Formula; Space group; Functional; Result
AlB2-type zirconium diboride; No. 191; HSE06 hybrid DFT; "unit cell volume 30.46 Å³; number of atoms in the cell 3"
CaSiB5; P4mm; r2SCAN meta-GGA; cell volume V (Z = 1) 84.07 Å³
Zr₂WTi₃; No. 166; vdW-DF2; "unit cell volume (hexagonal axes) 359.2 Å³; number of formula units Z 3"
δ-aluminum oxyhydroxide; No. 31; LAK; "volume of the conventional unit cell 57.60 Å³; number of formula units Z 2"